Simulation summary

PET-MAD-S 1.6 (machine-learned potential) gives B3 AlAs a unit cell volume (Z = 4) of 183.4 Å³.
r²SCAN predicts that AgCu2Sn4 (R-3m) has a volume of the conventional unit cell (hexagonal axes, Z = 3) of 448.5 Å³ and a volume per atom of 21.36 Å³.
GGA-PBEsol predicts that Ti2V2Mn (I4/mmm) has a unit cell volume (Z = 2) of 136.0 Å³ and a volume per atom of 13.60 Å³.
r²SCAN gives CsTlHg2Sb2 (P-3m1) a conventional cell volume of 218.4 Å³ and a number of atoms in the cell of 6.
r2SCAN0 gives Al2Si2O7 (C2/c) a volume of the conventional unit cell (44 atoms) of 455.4 Å³.
GGA-PBEsol predicts that GeP3 (R-3m) has a cell volume V (hexagonal axes, Z = 6) of 409.4 Å³.
GGA-PBEsol predicts that NiAl (Pmmn) has a unit cell volume of 142.6 Å³ and a number of formula units Z of 6.
N12 predicts that PtAlNi (P3m1) has a cell volume V of 79.52 Å³ and a number of formula units Z of 2.
GGA-PBEsol gives CoNiCu (P4/nmm) a unit cell volume of 64.05 Å³ and a number of atoms in the cell of 6.
r²SCAN predicts that CaAl2O4 (P2/m) has a unit cell volume (7 atoms) of 75.46 Å³.
r²SCAN predicts that Cu2ThN2 (P-3m1) has a cell volume V of 66.10 Å³, a number of atoms in the cell of 5 and a volume per atom of 13.22 Å³.
PET-OMAD-S+D3(BJ) (machine-learned potential) gives AlVO4 (Cmcm) a cell volume V (24 atoms) of 252.8 Å³.
r2SCAN+rVV10 gives NiAuTe (Cc) a unit cell volume of 2673 Å³ and a number of formula units Z of 48.
r²SCAN predicts that Pd3Ga2Al3Si (Imm2) has a volume of the unit cell of 302.0 Å³ and a number of formula units Z of 2.
r2SCAN+rVV10 gives K8As2Se (Immm) a unit-cell volume (Z = 2) of 738.3 Å³ and a volume per atom of 33.56 Å³.
HSEsol gives Sr3Zr3Se2S4 (P-62m) a volume of the unit cell of 256.6 Å³, a number of atoms in the cell of 12 and a volume per atom of 21.38 Å³.